First-principles data

DFT (r2SCAN) gives Cu5Pd2Pt (I4/mmm, tetragonal) a field gradient's asymmetry (Pd) of 0.00.
DFT (r2SCAN) predicts that AuPtW (P4/nmm, tetragonal) has a field gradient's asymmetry (W) of 0.00.
DFT (r2SCAN) gives MoPt3Rh4 (I4/mmm, tetragonal) a field gradient's asymmetry (Mo) of 0.00 and a field gradient Vzz (Rh) of 1.02 ×10²¹ V/m².
r²SCAN+rVV10 gives BaFSr2 (Fd-3m, cubic) a field gradient's asymmetry (Sr) of 0.00.